Compound & Symmetry & Case & Method & Result \\
\hline
AlMnAu$_{2}$ & Fm$\bar{3}$m & - & DFT (r2SCAN) & mean atomic volume 16 A^3/atom \\
zinc silicon nitride & R3m & -4.5% (0001) biaxial strain & HSE06@PBE & calculated lowest direct bandgap 2.399 eV \\
KLiCd3S4 & R3m & - & HSEsol & magnetic moment 0.0 μB/atom \\
AgReZr$_{2}$ & P4/mmm & - & DFT (r2SCAN) & ρ 10.33 g/cm^3; E$_{coh}$ 5.66 eV atom⁻¹; DOS(E$_{F}$) 0.98 per eV per atom \\